With r²SCAN, we obtain for Zn(N3)2 (I-42d) a volumetric mass density of 1.92 g/cm^3, an E_hull (compound itself excluded from the hull) of 458 meV/atom and a cohesive energy of 3.88 eV/atom.
With r²SCAN+rVV10, we obtain for lithium gold fluoride (LiAuF4) (P21/c) a volumetric mass density of 6.25 g/cm^3 and a cohesive energy of 3.39 eV/atom.
With r²SCAN, we obtain for NbRh2Zn (Pmmn) (no spin) a volumetric mass density of 10.36 g/cm^3, a cohesive energy of 5.22 eV/atom and a DOS at the Fermi level of 0.573 per eV per atom.
With PBE, we obtain for CeAlSi (I41md) a volumetric mass density of 5.02 g/cm^3, an E_hull (compound itself excluded from the hull) of -28 meV/atom, a cohesive energy of 4.71 eV/atom and a DOS at the Fermi level of 2.13 per eV per atom.
With r²SCAN, we obtain for intermetallic Gd6MgCoCu (Immm) a volumetric mass density of 7.38 g/cm^3, an E_hull (compound itself excluded from the hull) of 24 meV/atom, a cohesive energy of 3.89 eV/atom and a DOS at the Fermi level of 0.79 per eV per atom.
Calculations on zinc indium tin nitride (ZnIn2SnN4) (Pm) with r²SCAN yield a volumetric mass density of 6.68 g/cm^3, an E_hull (compound itself excluded from the hull) of 45 meV/atom and a cohesive energy of 3.62 eV/atom.
Calculations on intermetallic Zr3Pd4Cd (Im-3m) with r²SCAN yield a volumetric mass density of 9.27 g/cm^3, a cohesive energy of 4.85 eV/atom and a DOS at the Fermi level of 0.94 per eV per atom.
With r²SCAN, we obtain for Na6MgCH4I8 (Imm2) a volumetric mass density of 3.43 g/cm^3, an E_hull (compound itself excluded from the hull) of 83 meV/atom and a cohesive energy of 2.82 eV/atom.
With r²SCAN, we obtain for LiPrPb6 (P63/mmc) a volumetric mass density of 9.90 g/cm^3, an E_hull (compound itself excluded from the hull) of 20 meV/atom and a DOS at the Fermi level of 0.48 per eV per atom.
Calculations on lithium copper iron selenide (LiCuFe2Se4) (Pc) with r²SCAN+rVV10 yield a volumetric mass density of 4.76 g/cm^3, an E_hull (compound itself excluded from the hull) of 16 meV/atom and a cohesive energy of 3.84 eV/atom.
Calculations on cobalt iron aluminum oxide (CoFe4AlO8) (R3m) with r²SCAN+U yield a volumetric mass density of 4.94 g/cm^3 and an E_hull (compound itself excluded from the hull) of 63 meV/atom.
Calculations on potassium barium tungsten oxide (K2Ba2W3O12) (P1) with r²SCAN yield a volumetric mass density of 4.66 g/cm^3 and a cohesive energy of 6.00 eV/atom.
With r²SCAN, we obtain for barium cadmium niobium oxide (Ba3CdNb2O9) (P-3m1) a volumetric mass density of 6.49 g/cm^3 and a cohesive energy of 6.01 eV/atom.
Calculations on bismuth fluoride (BiF4) (P4/nbm) with r²SCAN+rVV10 yield a volumetric mass density of 6.83 g/cm^3, a cohesive energy of 3.38 eV/atom and a DOS at the Fermi level of 0.332 per eV per atom.
Calculations on Sr3P2S8 (P-3) with r²SCAN+rVV10 yield a volumetric mass density of 3.16 g/cm^3 and a cohesive energy of 4.28 eV/atom.
Calculations on potassium manganese vanadium oxide (KMnVO4) (I-4) with r²SCAN+U yield a volumetric mass density of 2.65 g/cm^3.
With r²SCAN+U, we obtain for lanthanum nickel oxide (La4Ni3O12) (R-3) a volumetric mass density of 7.11 g/cm^3 and an E_hull (compound itself excluded from the hull) of 111 meV/atom.
Calculations on Na3AsS4 (P-421c) with PBEsol yield a volumetric mass density of 2.63 g/cm^3.
Calculations on intermetallic PdCuAuZn (P4/nmm) with r²SCAN yield a volumetric mass density of 12.56 g/cm^3, an E_hull (compound itself excluded from the hull) of 31 meV/atom, a cohesive energy of 3.50 eV/atom and a DOS at the Fermi level of 0.26 per eV per atom.
With r²SCAN, we obtain for sodium gallium phosphide (Na3GaP2) (I-42d) a volumetric mass density of 2.63 g/cm^3, an E_hull (compound itself excluded from the hull) of 77 meV/atom and a cohesive energy of 2.60 eV/atom.
With r²SCAN, we obtain for vanadium nickel silicide (V2Ni3Si) (P63/mmc) a volumetric mass density of 7.26 g/cm^3, an E_hull (compound itself excluded from the hull) of -10 meV/atom, a cohesive energy of 5.09 eV/atom and a DOS at the Fermi level of 0.46 per eV per atom.
Calculations on niobium sulfide (Nb2S5) (P21/m) with r²SCAN yield a volumetric mass density of 3.77 g/cm^3, an E_hull (compound itself excluded from the hull) of 104 meV/atom, a cohesive energy of 4.90 eV/atom and a DOS at the Fermi level of 0.18 per eV per atom.
In the lab, SbO2 (phase not stated) shows a density of 6.64 g/cm³ (artificial, from specific gravity). Calculations on SbO2 (P2/c) with r²SCAN+D3 yield a volumetric mass density of 6.56 g/cm^3 and an E_hull (compound itself excluded from the hull) of 139 meV/atom.
Calculations on Li3NbO4 (Pmn21) with r²SCAN yield a volumetric mass density of 3.31 g/cm^3 and a cohesive energy of 5.42 eV/atom.